{"formula": "MgO (magnesium oxide)", "case": "manganese substituting for magnesium, in the growth that favours it most", "xc": "r²SCAN with HSE06 band edges", "defect formation energy at the valence band maximum (q = +2) [eV]": -4.90, "defect formation energy at the valence band maximum (q = +1) [eV]": -2.76, "defect formation energy at the valence band maximum (q = 0) [eV]": 0.20, "defect formation energy at the valence band maximum (q = -1) [eV]": 7.38}
{"formula": "intermetallic NdCuSn", "sg": "P6₃mc, #186", "xc": "r²SCAN", "cell volume per atom [Å^3/atom]": 23.2}